DFT results

Y2Ge2O7 [#12]; HSE06 hybrid DFT; total magnetic moment per atom 0.0 μB/atom
V2CrSi [P42/mmc]; r2SCAN meta-GGA; total magnetic moment per atom 0.0 μB/atom
Ac2GaSi [#11]; r2SCAN meta-GGA; total magnetic moment per atom 0.0 μB/atom
corundum-type V2O3 [R-3c], (11-20) surface, 7.2 Å film; r2SCAN+D3(BJ); total magnetic moment per atom 0.8 μB/atom
Mn3P [#63]; r2SCAN meta-GGA; total magnetic moment per atom 0.0 μB/atom
NiPd2Pt [#123]; r2SCAN meta-GGA; total magnetic moment per atom 0.5 μB/atom
Y8Sc [#139]; r2SCAN meta-GGA; total magnetic moment per atom 0.0 μB/atom
TaVPt6 [#65]; r2SCAN+D3(BJ); total magnetic moment per atom 0.2 μB/atom